Calculated properties

trigonal TlZn2RhSe4 (P3m1, No. 156); hybrid DFT (HSE06); computed band gap: 1.13 eV